DFT results

| crystal | space group | method | reflectivity at 450 nm [%] | reflectivity at 550 nm [%] | reflectivity at 633 nm [%] | reflectivity at 650 nm [%] |
|---|---|---|---|---|---|---|
| Ti3PtO | Cmcm | r²SCAN | 51 | 58 | 59 | 60 |
| AsHfNiZr | P2_1/m, monoclinic | r²SCAN | 42 | 41 | 46 | 47 |
| Pd2Cu3Au3 | Immm | r²SCAN | 54 | 62 | 67 | 67 |
| LaPdCuSn2 | P21/m | r²SCAN | 43 | 47 | 52 | 52 |
| MgZrBi | P4/nmm | r²SCAN | 52 | 48 | 48 | 48 |
| Nb3V2W2 | C2/m, monoclinic | r²SCAN | 56 | 57 | 60 | 60 |
| AlPd4Y5 | P4/mmm, tetragonal | r²SCAN | 42 | 50 | 50 | 51 |
| Al2YZn | Cmcm, orthorhombic | r²SCAN | 60 | 58 | 58 | 58 |